Simulation summary

r2SCAN+U predicts that Li2TlCrF8 (Cmmm) has a total magnetic moment per atom of 0.25 μ_B/atom.